## RhNi2Cr in #123
r2SCAN results
remark: doubtful
unit cell volume (4 atoms): 47.95 Å³
volume per atom: 11.99 Å³

## K2ScInO4 in P2/m
PBEsol results
unit cell volume (Z = 1): 111.5 Å³